## Ca1 Fe1 Ge2 Ir1 (space group No. 22), F222-type ordering
HSE06 results
total magnetic moment per atom: 0.6 μ_B/atom

## schafarzikite (FeSb₂O₄)
HSE06 results
remark: in its own antiferromagnetic order
total magnetic moment per atom: 0.0 μ_B/atom